Calculated properties

With r2SCAN+D4, we obtain for C2NCl3 in R3m a unit cell volume (hexagonal axes, Z = 3) of 399.6 Å³.